DFT results

Al2Cu2Te3S in C2, monoclinic; r2SCAN+rVV10 and r2SCAN; elastic tensor component C11: 105 GPa; elastic tensor component C12: 52.3 GPa; elastic tensor component C13: 40.1 GPa; elastic tensor component C22: 87.8 GPa; elastic tensor component C23: 52.3 GPa; elastic tensor component C33: 103 GPa
Ba3Pt3Zn2 in Cmcm; r²SCAN; free-carrier plasma frequency: 2.37 eV; root-mean-square Fermi velocity: 3.70 ×10⁵ m/s; product of resistivity and mean free path: 34.5 ×10⁻¹⁶ Ω m²; lowest Drude plasma frequency: 2.12 eV; ω_p,max: 2.53 eV; ρλ product along the best axis: 31.7 ×10⁻¹⁶ Ω m²
In3AlP2As2 in Amm2, +0.5% uniaxial strain along [001]; PBEsol; lowest ω_opt(Γ) (< 0 if imaginary): 43.41 1/cm
ScSiTe3 in P-31m, holes; HSE06 + SOC; thermopower S with 1e+18 carriers/cm³ at 900 K: 528 uV/K; thermopower S with 1e+19 carriers/cm³ at 900 K: 411 uV/K; thermopower S with 1e+20 carriers/cm³ at 900 K: 224 uV/K; thermopower S with 1e+21 carriers/cm³ at 900 K: 78 uV/K
AgRb5O2Te in P4/mmm, tetragonal; HSE06; computed band gap: 2.39 eV
C12H16ClCuN4O5 in P-1, triclinic; r2SCAN+rVV10; EFG tensor eigenvalue V_zz for Cu: 6.64 ×10²¹ V/m²; Cu-site field-gradient asymmetry parameter: 0.29; magnitude of C_Q(Cu): 35.3 MHz; highest ν_NQR(Cu): 17.9 MHz; EFG tensor eigenvalue V_zz for Cl: 0.94 ×10²¹ V/m²; Cl-site field-gradient asymmetry parameter: 0.87
CoGa2TeO6 in C2/c; r2SCAN+U; splitting between the top valence band and the next same-spin band: 0.00 eV
CaCsCl3 in P4/mbm, tetragonal; PBEsol; static dielectric constant ε_0: 11.3